When KBaSeCl (P4/mmm, #123) is calculated with r2SCAN, the cell volume V is 137.9 Å³ and the number of formula units Z is 1.

We ran r2SCAN on BaPd5As3 (Cmcm, #63) and found that its unit cell volume (36 atoms) is 683.3 Å³ and its volume per atom is 18.98 Å³.

We ran PBEsol on AuBr (Fm-3m, #225) (remark: doubtful) and found that its unit cell volume (8 atoms) is 181.2 Å³.

When LiPu(HF2)2F2 (P21/c, #14) is calculated with r2SCAN, the cell volume is 231.6 Å³ and the number of atoms in the cell is 20.

When ZnTa4S8 (P63/mmc, #194) is calculated with r2SCAN, the unit-cell volume is 480.7 Å³ and the number of formula units Z is 2.

When TiSnO4 (I-4m2, #119) is calculated with rigid-ion Morse (force field), the unit cell volume (Z = 2) is 147.8 Å³.

We ran PET-OMat-S (machine-learned potential) on Mn2InB2 (Cmmm, #65) and found that its cell volume (10 atoms) is 105.7 Å³.

When UNiSb2 (P4/nmm, #129) is calculated with PET-OMat-S (machine-learned potential) (remark: not the ground state), the unit cell volume (8 atoms) is 172.8 Å³ and the volume per atom is 21.60 Å³.

When Y2Se2HI (Pmm2, #25) is calculated with PBEsol, the cell volume V (6 atoms) is 139.5 Å³.

We ran MACE-MPA-0 (machine-learned potential) on Ca4IrRhAg2N2 (I4/mmm, #139) and found that its cell volume is 389.1 Å³, its number of atoms in the cell is 20 and its volume per atom is 19.46 Å³.

When ZrTiNi (P4/nmm, #129) is calculated with HSE03, the conventional cell volume is 98.45 Å³ and the number of atoms in the cell is 6.

We ran r2SCAN+rVV10 on RuAg2O2F4 (C2/m, #12) and found that its cell volume V is 243.8 Å³ and its number of atoms in the cell is 18.